DFT results

PBEsol predicts that PbSiC2 (space group P3m1) has a cell volume (Z = 2) of 112.1 Å³ and a volume per atom of 14.01 Å³.

r2SCAN gives tetragonal BiOBr (space group P4/nmm) a cell volume (6 atoms) of 131.6 Å³.

r2SCAN gives ordered Zr0.5Ti0.5O2 (space group Cmcm) a cell volume (24 atoms) of 330.5 Å³ and a volume per atom of 13.77 Å³.

LDA predicts that antifluorite Mg2Ge has a cell volume of 248.1 Å³ and a number of atoms in the cell of 12.